DFT results

We ran r²SCAN+rVV10 on CsGaTe2 [C2/c] and found that its cell volume is 634.4 Å³ and its number of atoms in the cell is 16.
We ran DFT (PBE) on LaYSc2O6 [P-6m2] and found that its cell volume is 290.3 Å³ and its number of atoms in the cell is 20.
When Mg2Ir2Ga3 [C2/m] is calculated with DFT (r2SCAN), the cell volume (14 atoms) is 236.2 Å³.
When pyrite-type OsS2 [Pa-3] is calculated with DFT (PBE), the cell volume (Z = 4) is 181.5 Å³.
When vanadium(II) fluoride (VF2) [P312] is calculated with r²SCAN+rVV10, the cell volume (Z = 3) is 112.5 Å³.
When Ti3Ni5 [Im-3m] is calculated with SevenNet-l3i5 (machine-learned potential), the cell volume (Z = 2) is 199.6 Å³.
We ran DFT (r2SCAN) on delta′-LiAl3 and found that its cell volume is 64.04 Å³, its number of atoms in the cell is 4 and its volume per atom is 16.01 Å³.
When SrGa3Ge [I4mm] is calculated with r²SCAN+rVV10, the cell volume is 211.8 Å³ and the number of atoms in the cell is 10.
We ran DFT (PBE) on ZrSi2CGe2 [Imm2] and found that its cell volume is 229.3 Å³ and its number of atoms in the cell is 12.
When BaIrO3 [P63mc] is calculated with DFT (r2SCAN), the cell volume is 147.3 Å³ and the number of atoms in the cell is 10.
When MgScCuAg3 [R3m] is calculated with DFT (r2SCAN), the cell volume (hexagonal axes, Z = 3) is 323.1 Å³.
When MoTeS [R3m] is calculated with r²SCAN+rVV10, the cell volume (hexagonal axes) is 191.5 Å³ and the number of formula units Z is 3.